Simulation summary

hexagonal Ba$_4$Mg$_2$RhCu (P$\bar{6}$m2)
functional: r2SCAN+rVV10
mean Bader charge (Ba): 0.74 e
mean Bader charge (Mg): 0.84 e
mean Bader charge (Rh): -2.58 e
mean Bader charge (Cu): -2.03 e

monoclinic SrBi(BO$_3$)$_2$ (C2/c)
functional: r²SCAN
mean Bader charge (Sr): 1.68 e
mean Bader charge (Bi): 2.28 e
mean Bader charge (B): 2.41 e
mean Bader charge (O): -1.46 e

hexagonal YNiBi (P6$_3$mc)
functional: r²SCAN
mean Bader charge (Y): 1.60 e
mean Bader charge (Ni): -0.67 e
mean Bader charge (Bi): -0.93 e

tetragonal Fe$_6$IrSi (P4/mmm)
functional: r²SCAN
mean Bader charge (Fe): 0.25 e
mean Bader charge (Ir): -1.17 e
mean Bader charge (Si): -0.31 e

antiperovskite manganese nickel nitride
functional: r²SCAN
mean Bader charge (Mn): 0.78 e
mean Bader charge (Ni): -0.69 e
mean Bader charge (N): -1.65 e

tetragonal La$_2$MgGe$_2$ (P4/mbm)
functional: r²SCAN
mean Bader charge (La): 1.30 e
mean Bader charge (Mg): 0.81 e
mean Bader charge (Ge): -1.71 e

FrMoF6 (Immm)
functional: r2SCAN+U
mean Bader charge (Fr): 0.99 e
mean Bader charge (Mo): 3.01 e
mean Bader charge (F): -0.67 e

SmBi2O4Br (P4/mmm)
functional: r²SCAN
mean Bader charge (Sm): 2.25 e
mean Bader charge (Bi): 1.87 e
mean Bader charge (O): -1.31 e
mean Bader charge (Br): -0.72 e

Cs3KZn2H8 (P-3m1)
functional: r²SCAN
mean Bader charge (Cs): 0.81 e
mean Bader charge (K): 0.79 e
mean Bader charge (Zn): 0.63 e
mean Bader charge (H): -0.56 e

MoRh2Pt6 (P42/mnm)
functional: r²SCAN
mean Bader charge (Mo): 1.31 e
mean Bader charge (Rh): 0.08 e
mean Bader charge (Pt): -0.24 e

monoclinic yttrium tantalate (YTaO$_4$) (P2$_1$/c)
functional: r²SCAN
mean Bader charge (Y): 2.29 e
mean Bader charge (Ta): 3.04 e
mean Bader charge (O): -1.33 e

tetragonal MgZn$_4$Al$_2$ (I4/mmm)
functional: r²SCAN
mean Bader charge (Mg): 1.55 e
mean Bader charge (Zn): -0.72 e
mean Bader charge (Al): 0.67 e

orthorhombic Ba$_5$Sr$_7$ (Pmm2)
functional: r²SCAN
mean Bader charge (Ba): 0.28 e
mean Bader charge (Sr): -0.11 e

cubic Ba$_3$BiO (Pm$\bar{3}$m)
functional: r2SCAN+rVV10
mean Bader charge (Ba): 1.14 e
mean Bader charge (Bi): -1.92 e
mean Bader charge (O): -1.50 e

trigonal AcRhRuO$_6$ (P312)
functional: r²SCAN
mean Bader charge (Rh): 1.63 e
mean Bader charge (Ac): 2.42 e
mean Bader charge (Ru): 2.12 e
mean Bader charge (O): -1.03 e

rhombohedral Sr$_4$Zn$_2$In (R$\bar{3}$m)
functional: r²SCAN
mean Bader charge (Sr): 1.17 e
mean Bader charge (Zn): -1.57 e
mean Bader charge (In): -1.55 e

monoclinic Ca$_4$Bi$_2$O$_9$ (P2$_1$/c)
functional: r²SCAN
mean Bader charge (Ca): 1.60 e
mean Bader charge (Bi): 2.56 e
mean Bader charge (O): -1.28 e

rhombohedral Na$_4$Y$_3$NpS$_8$ (R$\bar{3}$m)
functional: r²SCAN
mean Bader charge (Na): 0.87 e
mean Bader charge (Y): 2.03 e
mean Bader charge (Np): 1.89 e
mean Bader charge (S): -1.43 e

ZrCo6Al5 (Cmmm)
functional: r²SCAN
mean Bader charge (Zr): 1.41 e
mean Bader charge (Co): -1.74 e
mean Bader charge (Al): 1.80 e

LaYGe2 (Amm2)
functional: r²SCAN
mean Bader charge (La): 1.27 e
mean Bader charge (Y): 1.53 e
mean Bader charge (Ge): -1.40 e

MgScGaS4 (Pnma)
functional: r²SCAN
mean Bader charge (Mg): 1.71 e
mean Bader charge (Sc): 1.90 e
mean Bader charge (Ga): 1.32 e
mean Bader charge (S): -1.23 e

monoclinic La$_3$Ti$_3$O$_8$Se$_2$ (P2$_1$/m)
functional: r2SCAN+U
mean Bader charge (La): 2.07 e
mean Bader charge (Ti): 2.23 e
mean Bader charge (O): -1.30 e
mean Bader charge (Se): -1.26 e

orthorhombic BaSrOSe (Pca2$_1$)
functional: r2SCAN+rVV10
mean Bader charge (Ba): 1.47 e
mean Bader charge (Sr): 1.50 e
mean Bader charge (O): -1.51 e
mean Bader charge (Se): -1.46 e

hexagonal Li$_3$Sc$_3$SnGe$_2$ (P$\bar{6}$2m)
functional: r²SCAN
mean Bader charge (Li): 0.83 e
mean Bader charge (Sc): 1.50 e
mean Bader charge (Sn): -2.39 e
mean Bader charge (Ge): -2.29 e

LaPd3Sb2 (C2/m)
functional: r²SCAN
mean Bader charge (La): 1.61 e
mean Bader charge (Pd): -0.49 e
mean Bader charge (Sb): -0.07 e

monoclinic Li$_2$FeCr(PO$_4$)$_2$ (P2$_1$/m)
functional: r2SCAN+U
mean Bader charge (Li): 0.91 e
mean Bader charge (Fe): 1.54 e
mean Bader charge (Cr): 1.55 e
mean Bader charge (P): 3.85 e
mean Bader charge (O): -1.58 e

Na3Tl3PbCl8 (R-3m)
functional: r2SCAN+rVV10
mean Bader charge (Na): 0.88 e
mean Bader charge (Tl): 0.73 e
mean Bader charge (Pb): 1.29 e
mean Bader charge (Cl): -0.77 e

C14H22N2Sn (Cmcm)
functional: r2SCAN+rVV10
mean Bader charge (N): -1.31 e
mean Bader charge (H): 0.01 e
mean Bader charge (Sn): 1.14 e
mean Bader charge (C): 0.09 e

orthorhombic Y$_3$Sc (Pmm2)
functional: r²SCAN
mean Bader charge (Y): 0.18 e

orthorhombic Y$_3$Sc$_3$In$_2$ (Pmmm)
functional: r²SCAN
mean Bader charge (Y): 0.95 e
mean Bader charge (Sc): 0.61 e
mean Bader charge (In): -2.34 e

tetragonal V$_2$Rh$_9$Ir (P4/mmm)
functional: r²SCAN
mean Bader charge (V): 1.29 e
mean Bader charge (Rh): -0.27 e
mean Bader charge (Ir): -0.18 e

orthorhombic Sr$_3$In$_2$As$_4$ (Pnnm)
functional: r2SCAN+rVV10
mean Bader charge (Sr): 1.43 e
mean Bader charge (In): 0.67 e
mean Bader charge (As): -1.41 e